Computed values

Sn2ScLi [P4/mmm, #123] | r²SCAN | cell volume: 85.60 Å³ | number of atoms in the cell: 4 | volume per atom: 21.40 Å³
ZrGe3 [Cmcm, #63] | r²SCAN | cell volume: 293.8 Å³ | number of atoms in the cell: 16 | volume per atom: 18.36 Å³
CdMgS2 [P-4m2, #115] | LDA | cell volume: 93.56 Å³ | number of atoms in the cell: 4 | volume per atom: 23.39 Å³
CdPbS2 [R-3m, #166] | LAK | cell volume (hexagonal axes): 294.3 Å³ | number of formula units Z: 3
Al2Ru4Sc5Lu [I4/mmm, #139] | r²SCAN | cell volume (24 atoms): 426.4 Å³
VTaNb2Ge2 [Immm, #71] | MACE-MPA-0 (machine-learned potential) | cell volume: 196.3 Å³ | number of formula units Z: 2 | volume per atom: 16.36 Å³
NiCu [Cmmm] | MEAM (force field) | cell volume (Z = 2): 45.57 Å³
Hf2GaC [P63/mmc] | r²SCAN | cell volume (Z = 2): 129.7 Å³
tellurium(IV) iodide (TeI4) [I41/amd, #141] | r²SCAN+D3(BJ) | cell volume (80 atoms): 3419 Å³
NiCuSe2 [P3m1, #156] | r²SCAN | cell volume: 221.7 Å³ | number of atoms in the cell: 12
InCdTlI6 [P312, #149] | r²SCAN+rVV10 | cell volume (Z = 1): 370.8 Å³
SnGe7 [P3m1, #156] | GFN1-xTB (tight binding) | cell volume: 201.7 Å³ | number of formula units Z: 1
NbLi2AsO6 [R3, #146] | MACE-MPA-0 (machine-learned potential) | cell volume (hexagonal axes, 30 atoms): 325.4 Å³
Zn2Au2Ni [C2/m, #12] | SevenNet-l3i5 (machine-learned potential) | cell volume (10 atoms): 153.2 Å³
LiBC [P-6m2] | PET-OMat-S (machine-learned potential) | cell volume (3 atoms): 23.20 Å³
cupric telluride (CuTe) [R3m, #160] | PBEsol | cell volume (hexagonal axes, 18 atoms): 370.6 Å³
RhMnCaP2 [I-4m2, #119] | PBEsol | cell volume: 149.2 Å³ | number of formula units Z: 2
Al5P3As2 [R3m] | GFN1-xTB (tight binding) | cell volume (hexagonal axes, 30 atoms): 644.7 Å³
FeNaC2 [Amm2, #38] | r²SCAN | cell volume (Z = 2): 104.2 Å³ | volume per atom: 13.03 Å³
AuZrSrLi [F-43m, #216] | PET-MAD-S 1.6 (machine-learned potential) | cell volume (16 atoms): 365.5 Å³
ZnAuBaGe2 [I4mm, #107] | HSEsol+SOC | cell volume (10 atoms): 217.6 Å³
FeCl2 [C2/m] | r²SCAN+U+rVV10 | cell volume: 129.3 Å³ | number of atoms in the cell: 6
SrBaNBr [R3m, #160] | vdW-DF2 | cell volume (hexagonal axes): 341.0 Å³ | number of formula units Z: 3
SnInKTe4 [Immm, #71] | r²SCAN+rVV10 | cell volume (Z = 2): 463.4 Å³